Computed values

Ca2MnN3 (Cmce) by r²SCAN -> conduction-band effective mass 1.60 m_e
InMgF3 (Pm-3m) by vdW-DF-cx -> conduction-band effective mass 0.40 m_e